{"formula": "Nb4I9Cl3", "sg": "P1", "xc": "r2SCAN+D4", "total magnetic moment per formula unit [μB]": 0.00}
{"formula": "orthorhombic BaCaSi", "sg": "Pnma", "xc": "r2SCAN meta-GGA", "total magnetic moment per formula unit [μB]": 0.00}
{"formula": "monoclinic Br6K3Sc", "sg": "C2", "xc": "r2SCAN+rVV10", "total magnetic moment per formula unit [μB]": 0.00}
{"formula": "orthorhombic Co2MnZn3", "sg": "Cmmm", "xc": "DFT-LDA", "remark": "another spin order may be lower", "total magnetic moment per formula unit [μB]": 5.02}
{"formula": "monoclinic KBC2NH9", "sg": "P21/c", "xc": "HSE06+D3", "total magnetic moment per formula unit [μB]": 0.00}
{"formula": "tetragonal CdCuI4Na", "sg": "I-4", "xc": "r2SCAN meta-GGA", "total magnetic moment per formula unit [μB]": 0.00}
{"formula": "monoclinic FeNiSe4", "sg": "C2/m", "xc": "PBEsol+SOC", "remark": "other calculations of this phase find no net moment", "total magnetic moment per formula unit [μB]": 1.32}
{"formula": "cubic MnPd6Ru", "sg": "Fm-3m", "xc": "r2SCAN meta-GGA", "total magnetic moment per formula unit [μB]": 8.81}
{"formula": "Cd2ZnS3", "sg": "Cmc21", "xc": "HSE06 hybrid DFT", "total magnetic moment per formula unit [μB]": 0.00}
{"formula": "hexagonal Mo3Re2Tc3Zr4", "sg": "P-6m2", "xc": "r2SCAN meta-GGA", "total magnetic moment per formula unit [μB]": 0.00}
{"formula": "KTaN2", "sg": "I-42d", "xc": "r2SCAN meta-GGA", "total magnetic moment per formula unit [μB]": 0.00}
{"formula": "U2TaC3", "sg": "P63/mmc", "xc": "r2SCAN meta-GGA", "total magnetic moment per formula unit [μB]": 2.78}
{"formula": "AcSc15Te16", "sg": "P-3m1", "xc": "r2SCAN meta-GGA", "total magnetic moment per formula unit [μB]": 0.00}
{"formula": "orthorhombic Bi2CsRb", "sg": "P212121", "xc": "r2SCAN meta-GGA", "total magnetic moment per formula unit [μB]": 0.00}
{"formula": "CrFeSi2", "sg": "P21", "xc": "r2SCAN meta-GGA", "remark": "the magnetic order is undecided", "total magnetic moment per formula unit [μB]": 0.00}
{"formula": "Cu2AsTe", "sg": "Pmm2", "xc": "r2SCAN meta-GGA", "total magnetic moment per formula unit [μB]": 0.00}